r2SCAN+U+rVV10 predicts that In4VCl6 in P4/mnc has a T_N of 1.7 K, a magnetic ordering temperature in the mean-field approximation of 2.4 K, an asymptotic Curie temperature of -4.7 K, a magnon bandwidth of 0.54 meV, a highest magnon speed of 0.36 km s⁻¹ and a spin-wave velocity along the slowest direction of 0.27 km s⁻¹.
DFT-r2SCAN gives In1 Mn1 Sc1 Te3 in Cmcm a T_N of 116 K, a magnetic ordering temperature in the mean-field approximation of 275 K, an asymptotic Curie temperature of -368 K, a magnon bandwidth of 35 meV and a highest magnon speed of 22 km s⁻¹.